First-principles data

[SevenNet-l3i5 (machine-learned potential)] Pb4SSe2Te (space group R3m), R3m order with 30% unlike pairs: volume per atom = 30.6 A^3/atom
[r2SCAN] Ba2PO3N (space group Pnma): elastic constant C11 = 149 GPa, elastic constant C12 = 57.3 GPa, elastic constant C13 = 52.5 GPa, elastic constant C22 = 125 GPa, elastic constant C23 = 49.2 GPa, elastic constant C33 = 128 GPa
[r2SCAN+U] PuMoF6 (space group C2/m): electron density-of-states effective mass = 11 m_e, CB effective density of states at room temperature = 9.7e+20 cm^-3, spacing of the two lowest conduction bands in the spin channel of the CBM = 0.19 eV, separation between the spin-up and spin-down conduction band minima = 1.67 eV, m*_DOS,h = 23 m_e, valence-band effective DOS at room temperature = 2.8e+21 cm^-3
[vdW-DF] CaC4O4 (space group I41/amd), neutral V_{C} (3-fold site), 36-atom cell, from the pure elements (remark: doubtful: it includes the strain energy of another functional's geometry): defect formation energy = 0.86 eV
[r2SCAN+U] CrAu2PtO6 (space group P21/c): volume per atom = 12.8 A^3/atom
[HSE06+SOC] AlF3 (space group Pm-3m), electron carriers: maximum power factor per unit relaxation time (PF/τ) at room temperature = 3.1 ×10¹⁰ W/(m K² s), maximum power factor per unit relaxation time (PF/τ) at 600 K = 8.8 ×10¹⁰ W/(m K² s), maximum power factor per unit relaxation time (PF/τ) at 900 K = 16 ×10¹⁰ W/(m K² s)
[r2SCAN] ZnAuCuSc (space group F-43m): Fermi-level density of states = 0.50 per eV per atom
[r2SCAN] AgNi2Ca6 (space group Immm), neutral V_{Ag}, site 2d at 0.5 0 0.5, Ag-rich: defect formation energy without geometry optimisation = 0.89 eV, change in total magnetic moment = 0.0 μB
[r2SCAN] CdTi4B6 (space group P-6m2): magnetic moment = 0.00 Bohr magnetons per atom
[r2SCAN+rVV10 shifted to the HSE06 gap] C6H6BBrO2 (space group P-1): 589 nm refractive index for polarization 47° off the c-axis = 1.54, principal refractive index at 589 nm (33° from a) = 1.85, refractive index at 589 nm for light polarized at 29° to b = 2.04
[HISS] Ni12AlAs3 (space group P4/mmm), Co substituting for Ni (site 3 of 5), 4.17% Co: near-Fermi-level density of states (DOS, window half-width ≈ 0.4 eV) = 0.391 states/eV per atom
[G0W0+BSE] SnHfO4 (space group Cmmm): n_BSE(589 nm) = 2.000
[r2SCAN] Ce4NaN5 (space group C2/m): Fermi-level density of states = 0.93 per eV per atom
[LDA] RhIr (space group Pmmn), (110)-oriented surface, 8.8 Å film: near-Fermi-level density of states (DOS, window half-width ≈ 0.2 eV) = 1.302 states/eV per atom
[r2SCAN] Nb3Cs4Si4O17 (space group C2/m): mean Bader atomic volume of cesium = 32.7 Å³, mean Bader atomic volume of niobium = 9.6 Å³, mean Bader atomic volume of silicon = 2.8 Å³, mean Bader atomic volume of oxygen = 15.5 Å³
[r2SCAN+rVV10] BiSr2 (space group I4/mmm): S11 + S12 at 0 K = 17.7 1/TPa, compliance coefficient S13 (0 K) = -3.19 1/TPa, compliance coefficient S33 (0 K) = 14.2 1/TPa